formula, space group, theory, remark, result
SnTiPtSe6, P312, r²SCAN+D3(BJ), -, unit-cell volume (9 atoms) 216.4 Å³
TiTaTe, P4/nmm, r²SCAN+rVV10, -, unit-cell volume (Z = 2) 127.0 Å³
BNH5Cl, Cmc21, rev-vdW-DF2, -, unit-cell volume 312.5 Å³; number of formula units Z 4
MoRu5, Cmmm, vdW-DF-cx, -, unit-cell volume (Z = 2) 166.0 Å³; volume per atom 13.83 Å³
β-Fe2O3, -, PBEsol, doubtful, unit-cell volume (80 atoms) 780.3 Å³
sulvanite Cu3NbSe4, P-43m, PET-OMAD-S (machine-learned potential), -, unit-cell volume 174.4 Å³; number of formula units Z 1
Na2Cu3Ge4O12, P-1, r2SCAN, -, unit-cell volume 257.0 Å³; number of atoms in the cell 21; volume per atom 12.24 Å³
CsAuZnTe2, Cmme, PBEsol, -, unit-cell volume (20 atoms) 666.6 Å³; volume per atom 33.33 Å³